Ca2YbRuO6 (space group P21/c), at 600 K by DFT-r2SCAN → frequency below which heat is carried in 100 nm grains (50%) 68 cm-1, frequency below which heat is carried in 100 nm grains (90%) 212 cm-1
Ba7Ti2Nb4O21 (space group R-3m), at T = 600 K by DFT-r2SCAN → lattice thermal conductivity within one 100 nm grain (a) 1.9 W/(m K), lattice thermal conductivity within one 100 nm grain (b) 1.9 W/(m K), lattice thermal conductivity within one 100 nm grain (c) 1.4 W/(m K)
γ-CuI (space group F-43m), (100) surface by DFT-r2SCAN → surface ionization energy 5.21 eV [experiment: CuI (F-43m): surface ionisation energy = 6 eV (photoemission threshold)]
CsSc2Cl7 (space group P2_1/m) by r2SCAN+rVV10 → energy above hull 19 meV/atom, cohesive energy 4.35 eV/atom, density 2.83 g/cm³